When V2Eu3O3S4 [P63, No. 173] is calculated with r2SCAN, the E_above_hull is 0.0 meV per atom, the cohesive energy of the solid is 5.43 eV/atom, the total DOS at the Fermi energy is 0.84 per eV per atom, the band value of the electronic specific heat coefficient is 23.6 mJ/(mol K²) and the theoretical density is 5.45 g/cm³.
When Sn2PtPdBa [P4/nmm, No. 129] is calculated with r2SCAN, the E_above_hull is 0.0 meV per atom, the cohesive energy of the solid is 4.50 eV/atom, the total DOS at the Fermi energy is 0.51 per eV per atom, the band value of the electronic specific heat coefficient is 6.00 mJ/(mol K²), the theoretical density is 9.24 g/cm³ and the SOC-corrected formation energy is -0.814 eV/atom.